Calculated properties

Mn2Ir (space group Pnma); r2SCAN meta-GGA; C$_{11}$ 341 GPa; C$_{12}$ 108 GPa; C$_{13}$ 38.9 GPa; C$_{22}$ 233 GPa; C$_{23}$ 109 GPa; C$_{33}$ 336 GPa
SiB3 (space group Imma); r2SCAN meta-GGA; C$_{44}$ 122 GPa; C$_{55}$ 143 GPa; C$_{66}$ 136 GPa
MnTe2O5 (space group Pbcn); r2SCAN+U; C$_{11}$ 96.2 GPa; C$_{12}$ 34.0 GPa; C$_{13}$ 54.8 GPa; C$_{22}$ 103 GPa; C$_{23}$ 38.1 GPa; C$_{33}$ 83.0 GPa
GdPdP (space group P6$_3$/mmc); r2SCAN meta-GGA; C$_{11}$ 221 GPa; C$_{12}$ 114 GPa; C$_{13}$ 76.0 GPa; C$_{33}$ 147 GPa; C$_{44}$ 44.1 GPa
TiNbO$_4$ (space group Cm); r2SCAN+U; C$_{11}$ 347 GPa; C$_{12}$ 123 GPa; C$_{13}$ 157 GPa; C$_{22}$ 447 GPa; C$_{23}$ 123 GPa; C$_{33}$ 357 GPa
Sm3Si6N11 (space group P4bm); r2SCAN meta-GGA; C$_{11}$ 297 GPa; C$_{12}$ 136 GPa; C$_{13}$ 65.3 GPa; C$_{33}$ 311 GPa; C$_{44}$ 94.8 GPa; C$_{66}$ 146 GPa
Cd2SnAs4 (space group Pnma); r2SCAN+rVV10; C$_{44}$ 22.1 GPa; C$_{55}$ 23.6 GPa; C$_{66}$ 12.5 GPa
YSc$_2$Ag$_4$Si$_4$ (space group Immm); r2SCAN meta-GGA; C$_{44}$ 67.4 GPa; C$_{55}$ 53.0 GPa; C$_{66}$ 79.6 GPa
Zr2TaFe (space group P4mm); r2SCAN meta-GGA; C$_{11}$ 223 GPa; C$_{12}$ 73.3 GPa; C$_{13}$ 90.2 GPa; C$_{33}$ 123 GPa; C$_{44}$ 53.5 GPa; C$_{66}$ 42.8 GPa
Mg2Pt2Zn3 (space group C2/m); r2SCAN meta-GGA; C$_{11}$ 176 GPa; C$_{12}$ 96.5 GPa; C$_{13}$ 70.0 GPa; C$_{22}$ 166 GPa; C$_{23}$ 115 GPa; C$_{33}$ 176 GPa
MgAu2(SO4)4 (space group Fdd2); r2SCAN meta-GGA; C$_{44}$ 12.7 GPa; C$_{55}$ 30.4 GPa; C$_{66}$ 22.7 GPa
Cu$_4$AuAl (space group C2/m); r2SCAN meta-GGA; C$_{44}$ 84.7 GPa; C$_{55}$ 43.0 GPa; C$_{66}$ 78.2 GPa; C$_{15}$ 21.5 GPa; C$_{25}$ 0.4 GPa; C$_{35}$ -24.2 GPa
Hf$_3$Ru$_3$SiP$_2$ (space group P$\bar{6}$2m); r2SCAN meta-GGA; C$_{11}$ 387 GPa; C$_{12}$ 137 GPa; C$_{13}$ 170 GPa; C$_{33}$ 338 GPa; C$_{44}$ 121 GPa
BaY$_2$GeN$_4$ (space group Cmcm); r2SCAN meta-GGA; C$_{44}$ 65.4 GPa; C$_{55}$ 88.7 GPa; C$_{66}$ 75.8 GPa
Y$_2$FeCoAl$_4$ (space group Amm2); r2SCAN meta-GGA; C$_{11}$ 149 GPa; C$_{12}$ 86.0 GPa; C$_{13}$ 51.7 GPa; C$_{22}$ 156 GPa; C$_{23}$ 56.8 GPa; C$_{33}$ 123 GPa
CoO4Ta (space group P2/c, No. 13); r2SCAN+U; C$_{11}$ 325 GPa; C$_{12}$ 195 GPa; C$_{13}$ 180 GPa; C$_{22}$ 374 GPa; C$_{23}$ 145 GPa; C$_{33}$ 441 GPa
Ti$_2$CoIr$_2$AgAl$_2$ (space group P$\bar{4}$m2); r2SCAN meta-GGA; C$_{11}$ 322 GPa; C$_{12}$ 97.8 GPa; C$_{13}$ 166 GPa; C$_{33}$ 250 GPa; C$_{44}$ 115 GPa; C$_{66}$ 49.7 GPa
BiGeF$_7$ (space group P2$_1$); r2SCAN meta-GGA; C$_{46}$ 1.1 GPa
LaPtF$_7$ (space group P2$_1$/c); r2SCAN meta-GGA; C$_{11}$ 84.8 GPa; C$_{12}$ 25.1 GPa; C$_{13}$ 40.0 GPa; C$_{22}$ 42.5 GPa; C$_{23}$ 32.4 GPa; C$_{33}$ 71.8 GPa
C$_{24}$H$_{32}$Br$_2$N$_4$O$_6$ (space group P$\bar{1}$); r2SCAN+rVV10; C$_{44}$ 9.0 GPa; C$_{55}$ 13.3 GPa; C$_{66}$ 11.0 GPa; C$_{14}$ -3.2 GPa; C$_{15}$ 8.7 GPa; C$_{16}$ -6.5 GPa
Ru$_2$CuZn$_9$ (space group P4/mmm); r2SCAN meta-GGA; C$_{13}$ 113 GPa; C$_{33}$ 171 GPa; C$_{44}$ 82.1 GPa; C$_{66}$ 99.9 GPa
SrGaGeH (space group P3m1); r2SCAN meta-GGA; C$_{11}$ 143 GPa; C$_{12}$ 31.7 GPa; C$_{13}$ 21.2 GPa; C$_{33}$ 73.5 GPa; C$_{44}$ 41.3 GPa; C$_{14}$ -15.4 GPa
Hf$_2$ZrGeO$_8$ (space group I$\bar{4}$2m); r2SCAN meta-GGA; C$_{11}$ 388 GPa; C$_{12}$ 223 GPa; C$_{13}$ 121 GPa; C$_{33}$ 347 GPa; C$_{44}$ 9.4 GPa; C$_{66}$ 96.0 GPa
MnAlGeO5 (space group Pnnm); r2SCAN+U; C$_{44}$ 64.2 GPa; C$_{55}$ 49.8 GPa; C$_{66}$ 90.2 GPa